Simulation summary

According to HSE06, Be-site B in wurtzite BeO has a metastable transition level ε(+1/0) measured from the VBM of 8.10 eV, a metastable transition level ε(+1/0) measured down from the CBM of 1.48 eV, a metastable transition level ε(0/-1) measured from the VBM of 6.73 eV, a metastable transition level ε(0/-1) measured down from the CBM of 2.84 eV, a metastable transition level ε(-1/-2) measured from the VBM of 8.83 eV and a metastable transition level ε(-1/-2) measured down from the CBM of 0.75 eV.

At the r2SCAN level, Zr-site Si adjacent to an O self-interstitial in monoclinic ZrO2 [P2_1/c] shows a metastable transition level ε(0/-1) measured from the VBM of 1.99 eV and a metastable transition level ε(-1/-2) measured from the VBM of 1.06 eV.